Computed values

With PBE+D3, we obtain for Si3C2Ge (Imm2) a unit cell volume of 158.0 Å³ and a number of formula units Z of 2.
Calculations on AlGa$_{2}$V (I$\bar{4}$m2) with r2SCAN+rVV10 yield a unit cell volume of 113.8 Å³ and a number of atoms in the cell of 8.
With MACE-MPA-0 (machine-learned potential), we obtain for Hf$_{2}$N$_{4}$VZr (Pmm2) a unit cell volume (Z = 1) of 90.33 Å³.
Calculations on AgInMn$_{2}$Te$_{4}$ (I$\bar{4}$2m) with LDA yield a unit cell volume of 484.2 Å³, a number of formula units Z of 2 and a volume per atom of 30.26 Å³.
With MACE-MPA-0 (machine-learned potential), we obtain for CsCl-type InPd a unit cell volume of 35.67 Å³ and a number of atoms in the cell of 2.
With PBEsol, we obtain for calcite-type BaCO$_{3}$ a unit cell volume (hexagonal axes, Z = 6) of 500.3 Å³.
Calculations on Ti2VCu (P42/mmc) with PET-MAD-S 1.6 (machine-learned potential) yield a unit cell volume of 115.4 Å³, a number of atoms in the cell of 8 and a volume per atom of 14.43 Å³.
With r2SCAN, we obtain for Eu2RhPt (Amm2) a unit cell volume of 188.6 Å³ and a number of atoms in the cell of 8.
With r2SCAN, we obtain for calcium-ferrite-type CaCo$_{2}$O$_{4}$ a unit cell volume (28 atoms) of 261.8 Å³.
With r2SCAN+rVV10, we obtain for CuK$_{2}$Sb$_{2}$Zn (P$\bar{6}$m2) a unit cell volume (6 atoms) of 178.0 Å³ and a volume per atom of 29.67 Å³.
With MACE-MPA-0 (machine-learned potential), we obtain for Ni$_{2}$SnZr (P6$_{3}$/mmc) a unit cell volume (Z = 2) of 128.5 Å³.
With r2SCAN+U, we obtain for NaLiFeO3 (Fdd2) a unit cell volume of 934.1 Å³, a number of atoms in the cell of 96 and a volume per atom of 9.730 Å³.
With PBE0, we obtain for CsCl-type HfRh a unit cell volume (Z = 1) of 34.58 Å³.
Calculations on GeO$_{8}$Si$_{2}$Sn (Pmmm) with AM05 yield a unit cell volume (12 atoms) of 112.5 Å³ and a volume per atom of 9.374 Å³.
Calculations on AlB3P4 (P-43m) with LDA yield a unit cell volume of 107.1 Å³ and a number of formula units Z of 1.
Calculations on As$_{3}$Sc$_{4}$Se (Cmmm) with r2SCAN yield a unit cell volume of 327.2 Å³, a number of formula units Z of 2 and a volume per atom of 20.45 Å³.